Computed values

Q: What does r²SCAN give for Ga3V4Nb2N3 [C2/c]?
A: The volume of the unit cell (Z = 4) is 586.1 Å³ and the volume per atom is 12.21 Å³.